- BaPdWO6 (P312), (0001) surface plane, terminated by a half-occupied layer of Ba, with 3 O beneath: r2SCAN meta-GGA surface energy 0.80 J/m2
- Rb2Pt3US6 (Fmmm), (011) surface plane, terminated by 2 S, with RbS beneath: r2SCAN meta-GGA surface energy 0.59 J/m2
- Mn2Al13 (P-1), (011) surface plane, Al-terminated, with 2 Al beneath: r2SCAN meta-GGA surface energy 1.26 J/m2
- Zr2Nb2Pd (I4/mmm), (101) surface plane, film thickness 9.8 Å: BEEF-vdW (remark: doubtful: it includes the strain energy of another functional's geometry) surface energy 2.21 J/m2
- Cu5Zr12N18 (P-62m), (11-20) surface plane: GGA-PBEsol surface energy 1.45 J/m2
- Fe8Al2Ge (C2/m), (112) surface plane: r2SCAN meta-GGA surface energy 2.00 J/m2
- antiperovskite La3AlN, (100) surface plane: r2SCAN meta-GGA surface energy 0.87 J/m2
- TiTa2Te4 (C2/m), (110) surface plane, film thickness 10.4 Å: r2SCAN meta-GGA (remark: doubtful: it includes the strain energy of another functional's geometry) surface energy 0.61 J/m2
- ZrTa2SiC4 (P3m1), (11-20) surface plane, film thickness 8.4 Å: r2SCAN meta-GGA (remark: doubtful: it includes the strain energy of another functional's geometry) surface energy 1.69 J/m2
- Zn4TeSe2S (I-42m), (001) surface plane: r2SCAN meta-GGA surface energy 0.56 J/m2
- Pd3S4 (Fd-3m), (100) surface plane: r2SCAN meta-GGA surface energy 0.68 J/m2
- Y3Zr2Sn2Ge (Cmcm), (111) surface plane: r2SCAN meta-GGA surface energy 1.46 J/m2
- Rb2SnTe4 (Pnma), (100) surface plane: r2SCAN+rVV10 surface energy 0.27 J/m2
- AgAl (Fd-3m), (001) surface plane, film thickness 6.0 Å: r2SCAN meta-GGA surface energy 1.06 J/m2
- Cu3Si (Pmmn), (001) surface plane: r2SCAN meta-GGA surface energy 1.20 J/m2
- BaSnO3 (R-3), (11-20) surface plane, film thickness 5.7 Å: SevenNet-l3i5+D3(BJ) (machine-learned potential) surface energy 0.81 J/m2
- HfWTi2O8 (Cmmm), (100) surface plane, film thickness 9.9 Å: SevenNet-l3i5 (machine-learned potential) surface energy 0.79 J/m2
- Y3IrO (Cmcm), (010) surface plane: r2SCAN meta-GGA surface energy 0.88 J/m2
- NbW2Mo8 (C2/m), (001) surface plane, film thickness 11.9 Å: r2SCAN+SOC (remark: doubtful: it includes the strain energy of another functional's geometry) surface energy 3.49 J/m2
- hexagonal Al4SiC4, (0001) surface plane: r2SCAN meta-GGA surface energy 1.14 J/m2
- Mn2FeCo (F-43m), (210) surface plane: r2SCAN meta-GGA surface energy 2.08 J/m2
- BaLaFe4As4 (P4/mmm), (001) surface plane: r2SCAN meta-GGA surface energy 0.67 J/m2
- CdTi2O5 (Cmcm), (111) surface plane: r2SCAN meta-GGA surface energy 0.91 J/m2
- PtSnSe (R3), (2-1-13) surface: r2SCAN+rVV10 (remark: may be polar) surface energy 1.39 J/m2
- monoclinic AlNbO4, (111) surface plane: r2SCAN meta-GGA surface energy 0.67 J/m2
- AgBiS2 (R-3m), (10-14) surface plane, AgBiS2-terminated, with AgBiS2 beneath: r2SCAN meta-GGA surface energy 0.31 J/m2
- hexagonal Mn3Sn, (21-30) surface plane: r2SCAN meta-GGA surface energy 1.21 J/m2
- HoPd2Ge2 (I4/mmm), (101) surface plane, terminated by a half-occupied layer of Ho, with Pd beneath: r2SCAN meta-GGA surface energy 1.30 J/m2
- BiTa2O6F (Imma), (011) surface plane: r2SCAN meta-GGA surface energy 0.68 J/m2
- Ge5P12Se5 (Pm), (001) surface plane: r2SCAN+rVV10 surface energy 0.20 J/m2
- NaCdAs (Pnma), (001) surface, 8.0 Å film: HSE06 hybrid DFT (remark: doubtful: it includes the strain energy of another functional's geometry) surface energy 0.46 J/m2
- Mn4IrAl (Amm2), (001) surface plane: r2SCAN meta-GGA surface energy 1.72 J/m2